1. AgCu2SbTe4 [I-42m], neutral missing Sb atom, cell size N_atoms = 40: r²SCAN+SOC density of states within about 0.4 eV of the Fermi energy 0.450 states/eV per atom
2. Ge6C [C2/m]: SOGGA density of states within about 0.4 eV of the Fermi energy 0.079 states/eV per atom
3. TiAl3 [I4/mmm], Ta substituting for Al (site 5 of 5), 8.33% Ta: OFR2 density of states within about 0.4 eV of the Fermi energy 0.448 states/eV per atom
4. YSc2Zn [P4mm]: BEEF-vdW density of states within about 0.4 eV of the Fermi energy 1.415 states/eV per atom
5. La6YAl [P4/mmm], neutral missing La atom (next to 8 La and 4 Y), cell size N_atoms = 32: WC density of states within about 0.4 eV of the Fermi energy 1.435 states/eV per atom
6. RuCo2Ni2Si10 [I4/mmm]: SG4 density of states within about 0.4 eV of the Fermi energy 0.303 states/eV per atom
7. Ta2MoAlN2 [P2_1/m]: HISS density of states within about 0.4 eV of the Fermi energy 0.281 states/eV per atom
8. CoAl5 [P3m1]: DFT-r2SCAN density of states within about 0.4 eV of the Fermi energy 0.403 states/eV per atom, spin polarization around the Fermi energy -19.41 %, maximum local spin moment 1.023 Bohr magnetons
9. LaOs2Cu2C [P4/mmm]: DFT-PBEsol density of states within about 0.4 eV of the Fermi energy 0.700 states/eV per atom
10. TiMoS2Se2 [Pm], neutral missing S atom (site 2 of 4), cell size N_atoms = 24: DFT (LDA) density of states within about 0.4 eV of the Fermi energy 0.403 states/eV per atom
11. YAgSi [P6_3/mmc]: DFT-HSE06 density of states within about 0.4 eV of the Fermi energy 0.267 states/eV per atom
12. Ti2Mo2S5Te3 [P3m1], +2.25% uniaxial strain along [1-100], other dimensions held: rVV10 density of states within about 0.4 eV of the Fermi energy 0.492 states/eV per atom, total energy per atom referenced to zero strain 3.373 meV per atom, axial stress under uniaxial loading (tensile positive) 2.274 GPa
13. Au3Sn2Sb2 [C2/m]: MS1 density of states within about 0.4 eV of the Fermi energy 0.409 states/eV per atom
14. BaAg12 [C2/m], neutral missing Ag atom (site 1 of 3), cell size N_atoms = 26: HISS density of states within about 0.4 eV of the Fermi energy 0.234 states/eV per atom
15. Ge6SiC [P1], neutral missing Ge atom (site 1 of 6), cell size N_atoms = 32: AM05 density of states within about 0.4 eV of the Fermi energy 0.210 states/eV per atom
16. orthorhombic Cu2GeSe3: HLE17 density of states within about 0.4 eV of the Fermi energy 0.166 states/eV per atom